Computed values

- BaNiZn (Pnma): r²SCAN minimum Ni–Zn interatomic distance 2.37 Å, minimum Ba–Ni interatomic distance 2.91 Å
- BaSr8As6 (R-3): r²SCAN+rVV10 mean atomic volume 33.1 A^3/atom
- MgAl3 (P3m1), (01-12) face: r²SCAN surface energy per unit area 0.86 J m-2
- monoclinic EuI2: r²SCAN+rVV10 and HSE06 ωLO,max 136 cm-1